DFT results

formula	space group	method	result
Li2BaSrAs2	P-3m1	r²SCAN	volume of the conventional unit cell 152.5 Å³; number of atoms in the cell 6
Ga3AlN2As2	P3m1, no. 156	r²SCAN	volume of the unit cell 131.1 Å³; number of atoms in the cell 8; volume per atom 16.39 Å³
TaSiC2	R3m, no. 160	PBE	volume of the unit cell (hexagonal axes, Z = 3) 149.2 Å³
HfZr3O8	C2/m	LDA	unit cell volume 250.6 Å³; number of formula units Z 2; volume per atom 10.44 Å³